First-principles data

DFT-r2SCAN predicts that the (0001) surface of r-BN (R3m) has a specific surface energy of 0.06 J/m^2.
DFT-r2SCAN gives a (103)-oriented TaMo₃ surface (P4/nmm, no. 129) a specific surface energy of 3.26 J/m^2.
r2SCAN+rVV10 predicts that a (110)-oriented Sr₃Zn surface (P4/mmm, no. 123) has a specific surface energy of 0.52 J/m^2.
DFT-r2SCAN gives the (331) surface of CdBe3Te4 (P-43m) a specific surface energy of 0.45 J/m^2.
DFT-PBEsol gives a (001)-oriented Hf₅Mo₃O surface (P4/mmm, no. 123) a specific surface energy of 1.49 J/m^2.
r2SCAN+rVV10 predicts that the (105) surface of MgGeBi2 (I-42d) has a specific surface energy of 0.56 J/m^2.
DFT-r2SCAN predicts that a (001)-oriented Ra₄Al₂O₇ surface (P2₁/c, no. 14) (remark: may be polar) has a specific surface energy of 0.83 J/m^2.
DFT-r2SCAN gives a (101̄0)-oriented Fe₃GaGe₂ surface (P6/mmm, no. 191) a specific surface energy of 1.63 J/m^2.
DFT-r2SCAN predicts that a (010)-oriented GeSiN₂O surface (Cc, no. 9) (5.6 Å thick film) has a specific surface energy of 2.00 J/m^2.
DFT-r2SCAN gives a (110)-oriented antiperovskite Mn₃RhN surface (top layer a half layer of Mn, then MnRhN) a specific surface energy of 1.93 J/m^2.
DFT-r2SCAN gives a (100)-oriented PbTi₃O₇ surface (P2₁/m, no. 11) a specific surface energy of 0.64 J/m^2.
DFT-r2SCAN predicts that the (100) surface of Sc4C3 (I-43d) (remark: may be polar) has a specific surface energy of 2.13 J/m^2.